| crystal | space group | system | method | remark | result |
|---|---|---|---|---|---|
| ScVGe | I4/mmm | double counting: fixed, bands: pbesol, kelvin: 600 | PBEsol+DMFT at 600 K with a fixed double counting, paramagnetic | - | theoretical paramagnetic-phase band gap from dynamical mean-field theory 0.0 eV; m*/m_DFT from DMFT 1.35; Sommerfeld coefficient γ per formula unit from DMFT 14.1 mJ/(mol K²); max. long-lived local moment m_z (DMFT, PM phase) 0.65 μB; largest instantaneous local magnetic moment along one axis from DMFT 2.02 μB |
| La4RhSn8 | Pmm2 | - | r2SCAN meta-GGA | - | Drude plasma energy ħΩ_p 3.22 eV; Fermi-surface rms average of v_F 4.75 ×10⁵ m/s; ρ·λ 24.1 ×10⁻¹⁶ Ω m²; lowest plasma frequency ω_p 1.50 eV; largest principal value of ω_p 4.07 eV; resistivity scaling figure of merit ρλ for the best axis 15.3 ×10⁻¹⁶ Ω m² |
| SrCo3(PO4)3 | Imma | - | HSE06 hybrid DFT | - | magnitude of the largest Co magnetic moment within atomic spheres 3.13 μB |
| YRu2AsSi | I4mm, #107 | - | AM05 | - | DOS within ~0.2 eV of E_F 0.351 states/eV per atom |
| C-type yttria | - | defect pair of Ge incorporated on the Y sublattice and a H interstitial | r2SCAN meta-GGA | some electrons of Ge_Y–H_i(-4) may be the host's own | metastable (4-/3-) level relative to the valence band maximum 4.76 eV |
| 1T-cobalt ditelluride | - | - | r2SCAN meta-GGA | - | a-axis resistivity at 300 K 22 μΩ cm; electrical resistivity along the c axis at 300 K 52 μΩ cm |
| Zr2Ru3PdSi2Ge | Amm2, #38 | - | r2SCAN meta-GGA | - | volume 15.5 Å³/atom |
| CsTmO2 | R-3m, #166 | - | MACE-MPA-0 (machine-learned potential) | - | C44 28.56 GPa; Poisson's ratio (Voigt–Reuss–Hill average) 0.261; aggregate compressional wave velocity V_P 4.346 km/s; polycrystalline shear wave velocity 2.473 km/s; Debye temperature Θ_D from the average sound velocity 310.5 K |
| Y3ZnNiCuAl3 | P-6, #174 | - | optB86b-vdW | - | volume 19.0 Å³/atom |
| ordered BBr0.5I2.5 | Pm, #6 | pressure: 4 GPa | B1WC | - | theoretical smallest direct gap 3.195 eV |
| Ag2F3 | R-3c, #167 | - | r2SCAN meta-GGA | - | unscreened Drude plasma energy 1.68 eV; smallest principal value of unscreened ħω_p 1.56 eV; energy of the lowest plasmon mode 1.37 eV; width of the transparency window above the plasmon 0.14 eV; solar energy absorption of an opaque layer 71 %; luminous transmittance of a 10 nm thick film 93 % |
| anti-bixbyite magnesium nitride | - | P incorporated on the N sublattice, Wyckoff position 8a at (0, 0, 0), chemical potentials most favourable to the defect | r2SCAN with HSE06 band edges | - | formation energy ΔE_f with the Fermi level at the center of the bandgap 1.77 eV |
| Cs3Au3Tl | C2/m, #12 | - | r2SCAN meta-GGA | - | theoretical band-gap energy (incl. SOC) 0.00 eV |
| Pd3Sb2 | Ibam | (010) surface, 16.3 Å film | DFT (PBEsol) | - | workfunction 4.57 eV |
| C8H6Te2 | P2_1/c, #14 | - | r2SCAN+D3(BJ) | - | lowest optical phonon frequency at Γ (imaginary shown as negative) 29.71 1/cm |
| Y2Ni4Ga3 | Cmce, #64 | - | r2SCAN meta-GGA | - | mass per unit volume 7.41 g/cc; decomposition energy (negative if stable) 50 meV atom⁻¹; cohesive energy (E_coh) 4.48 eV/atom; DOS(E_F) 0.55 per eV per atom |
| Bi2GeTe4 (0001)/SrMg2N2 (0001) heterojunction | - | - | r2SCAN+rVV10 with HSE06 band edges | - | valence band step from SrMg2N2 to Bi2GeTe4 -0.230 eV; conduction band step from SrMg2N2 to Bi2GeTe4 -2.83 eV |
| Cu3VTe3Se | R3m, #160 | (10-11) slab, outermost layer half a plane of Cu, subsurface Te and, on the other side, outermost layer half a plane of Cu, subsurface 2 Te | r2SCAN meta-GGA | - | averaged surface energy E_surf 0.44 J m⁻²; offset of the empty surface band minimum below the bulk CBM 0.23 eV; azimuthally averaged mean surface stress (tensile > 0) 0.1 N/m |
| cubic GaN (110) with a monoclinic Ga2O3 (100) overlayer | - | - | r2SCAN+rVV10 | - | work of separation (WoS) 1.81 J m⁻²; minimum atom–atom distance between film and substrate 1.84 Å; interfacial dipole -0.171 eV |
| PdCo2Pt5Ni2 | P2/m, #10 | uniaxially strained by -1% along [100] | r2SCAN meta-GGA | - | net spin moment 0.79 Bohr magnetons per atom |
| Fe5AlB2 | I4/mcm, #140 | (114) slab | r2SCAN meta-GGA | - | workfunction 4.32 eV |
| TiAg3Zn12 | P4/mmm | Au substituting for Ag (site 1 of 2), 1 in 6 | vdW-DF2 | - | DOS within ~0.4 eV of E_F 0.298 states/eV per atom |
| LaV(PO4)2 | C2, #5 | - | r2SCAN+U and HSE06 | - | high-frequency dielectric constant 3.15; vibrational part of the static dielectric constant 8.86; refraction index 1.77; birefringence 0.062; normal-incidence reflectivity from ε_∞ 0.078; high-frequency polarizability α_∞ 15.1 Å³ per formula unit |
| Sr4BiO7 | P2_1, #4 | - | r2SCAN meta-GGA | - | vibrational free energy at 50 K 47 meV atom⁻¹; vibrational free energy at 100 K 44 meV atom⁻¹; vibrational free energy at 200 K 30 meV atom⁻¹; vibrational free energy at 298 K 7 meV atom⁻¹; vibrational free energy at 600 K -105 meV atom⁻¹; vibrational free energy at 1000 K -310 meV atom⁻¹ |
| Rh6Ir2Zn | C2/m, #12 | - | r2SCAN meta-GGA | - | zz component of the Zn electric-field-gradient tensor in its principal axis system 0.60 ×10²¹ V/m²; Zn quadrupolar asymmetry parameter η_Q 0.81; magnitude of C_Q(Zn) 1.77 MHz; highest NQR transition frequency for Zn 0.483 MHz |
| Li3TeI | P21/m | - | r2SCAN+rVV10 | - | mean atoms-in-molecules (AIM) basin volume for Li 4.1 Å^3; mean atoms-in-molecules (AIM) basin volume for Te 62.7 Å^3; mean atoms-in-molecules (AIM) basin volume for I 59.8 Å^3 |
| ordered K2Mg0.5Zn0.5Sn | C2/m, #12 | - | r2SCAN meta-GGA | - | theoretical bandgap 0.39 eV |
| Li4Si2H | Cmmm, #65 | - | r2SCAN meta-GGA | - | shear modulus G 43.1 GPa; Young modulus 96.9 GPa; Poisson's ratio 0.12; mass per unit volume 1.55 g/cc; bulk modulus 41.4 GPa; A^U 0.35 |
| MnGa2Al6 | P-62m, #189 | - | r2SCAN meta-GGA | - | electronic DOS at the Fermi energy 0.31 per eV per atom |
| Ca4BiSbO | I4mm, #107 | - | r2SCAN and r2SCAN+rVV10 | signs depend on the cell's orientation | electronic part of the linear electro-optic coefficient r13 0.15 pm/V; electronic part of the linear electro-optic coefficient r33 -0.13 pm/V; electronic part of the linear electro-optic coefficient r51 0.17 pm/V |
| MgGeO3 (110)/In2Ge2O7 (010) heterojunction | - | - | r2SCAN+rVV10 with HSE06 band edges | - | valence band step from In2Ge2O7 to MgGeO3 -0.249 eV; conduction band step from In2Ge2O7 to MgGeO3 0.459 eV |
| C18H16N2S4 | P2_1/c, #14 | - | r2SCAN+rVV10 shifted to the HSE06 gap | - | n(0) 1.95; high-frequency dielectric constant 3.78; n(589 nm) 2.02; Δn(λ → ∞) 0.145; birefringence at 589 nm 0.156; ν_d 16 |